DFT results

| crystal | space group | method | remark | bulk over shear modulus | longitudinal sound speed [km/s] | transverse sound speed [km/s] | mean sound speed [km/s] | Debye temperature [K] | minimum lattice thermal conductivity [W/(m K)] |
|---|---|---|---|---|---|---|---|---|---|
| intermetallic Ba3SrPd8 | R3m | DFT (r2SCAN) | metallic, and in good metals electrons carry most of the heat | 2.92 | 3.70 | 1.80 | 2.02 | 217 | 0.53 |
| cobalt silicide (Co3Si2) | P-3m1 | DFT (r2SCAN) | metallic, and in good metals electrons carry most of the heat | 1.84 | 7.46 | 4.19 | 4.66 | 619 | 1.8 |
| intermetallic Co2TaAl | Fm-3m | DFT (r2SCAN) | metallic, and in good metals electrons carry most of the heat | 1.78 | 6.00 | 3.40 | 3.78 | 479 | 1.3 |
| palladium indium iridium oxide (PdInIrO6) | P-31c | DFT (r2SCAN) | - | 2.58 | 5.72 | 2.89 | 3.24 | 427 | 1.3 |
| TaFeNiAl | F-43m | DFT (r2SCAN) | metallic, and in good metals electrons carry most of the heat | 1.93 | 5.81 | 3.22 | 3.58 | 452 | 1.2 |
| HfZr3Fe4 | P4/mmm | DFT (r2SCAN) | metallic, and in good metals electrons carry most of the heat | 2.07 | 4.94 | 2.68 | 2.99 | 353 | 0.90 |
| bismuth manganese oxide (Bi3MnO7) | Pm | r2SCAN+U | - | 1.85 | 4.28 | 2.40 | 2.67 | 331 | 0.87 |
| Ba2LaSbO6 | Fm-3m | DFT (r2SCAN) | - | 2.31 | 5.65 | 2.96 | 3.31 | 389 | 1.0 |
| Ti2VIr | P42/mmc | DFT (r2SCAN) | metallic, and in good metals electrons carry most of the heat | 2.65 | 5.62 | 2.82 | 3.16 | 383 | 1.0 |
| Ba7Fe(BO3)6 | R-3 | r2SCAN+U | metallic, and in good metals electrons carry most of the heat | 2.54 | 4.59 | 2.33 | 2.61 | 317 | 0.85 |
| Mn6Ge2CN | P-4m2 | DFT (r2SCAN) | metallic, and in good metals electrons carry most of the heat | 1.65 | 5.41 | 3.13 | 3.48 | 442 | 1.2 |
| copper gold indium sulfide (CuAuIn2S4) | Fmm2 | DFT (r2SCAN) | - | 2.86 | 3.74 | 1.83 | 2.05 | 216 | 0.51 |
| BaZn(SeO4)2 | R-3 | DFT (r2SCAN) | - | 1.81 | 4.37 | 2.46 | 2.74 | 341 | 0.90 |
| C24H44Cu2O10 | P-1 | r2SCAN+rVV10 | - | 1.73 | 3.25 | 1.86 | 2.06 | 295 | 0.89 |
| CdP2 | Pna21 | DFT (r2SCAN) | - | 2.06 | 4.98 | 2.70 | 3.01 | 314 | 0.71 |
| intermetallic Ta6Cr5Mn | Immm | DFT (r2SCAN) | metallic, and in good metals electrons carry most of the heat | 2.45 | 4.99 | 2.57 | 2.87 | 349 | 0.94 |
| Ba2Cu(BO3)2 | C2/m | DFT (r2SCAN) | - | 2.56 | 4.69 | 2.38 | 2.67 | 332 | 0.92 |
| LaSbS3 | P21/c | r2SCAN+rVV10 | - | 1.72 | 3.38 | 1.93 | 2.15 | 217 | 0.46 |
| ZnN4H8Te | P21 | r2SCAN+rVV10 | - | 2.26 | 3.42 | 1.80 | 2.01 | 275 | 0.82 |
| quadruple perovskite YCu3Co4O12 | - | r2SCAN+U | - | 1.82 | 8.10 | 4.56 | 5.07 | 729 | 2.2 |
| intermetallic HoCu4In | F-43m | DFT (r2SCAN) | metallic, and in good metals electrons carry most of the heat | 1.97 | 4.53 | 2.49 | 2.78 | 334 | 0.86 |
| zinc manganese chromium telluride (ZnMnCr4Te8) | F-43m | r2SCAN+rVV10 | - | 2.29 | 3.94 | 2.07 | 2.31 | 231 | 0.51 |
| BaSr3Cu4 | P3m1 | r2SCAN+rVV10 | metallic, and in good metals electrons carry most of the heat | 2.36 | 2.97 | 1.54 | 1.73 | 163 | 0.34 |
| strontium calcium antimonide (Sr2CaSb2) | P-3m1 | r2SCAN+rVV10 | - | 2.35 | 3.59 | 1.87 | 2.09 | 188 | 0.37 |